DFT results

TlK2Cl3 (space group Immm) by r2SCAN+rVV10 → unit cell volume (Z = 2) 371.4 Å³
La5P4S (space group Immm) by r2SCAN+rVV10 → unit cell volume (20 atoms) 543.4 Å³
TaRhO4 (space group P-42_1m) by r2SCAN+rVV10 → cell volume V 133.3 Å³, number of atoms in the cell 12, volume per atom 11.11 Å³
MoNb2Ti6 (space group P-3m1) by r2SCAN → volume of the conventional unit cell (Z = 1) 154.3 Å³, volume per atom 17.15 Å³
Ba2GaSe3 (space group P-1) by r2SCAN → volume of the unit cell (Z = 2) 432.1 Å³
Al7GaC2O8 (space group Cm) by LDA → unit-cell volume 439.5 Å³, number of formula units Z 2
Au4Se4Br3Cl (space group P1) by PBEsol → unit cell volume (12 atoms) 330.2 Å³, volume per atom 27.51 Å³
TaZr3N4 (space group Pm-3m) by r2SCAN → volume of the conventional unit cell 93.28 Å³, number of atoms in the cell 8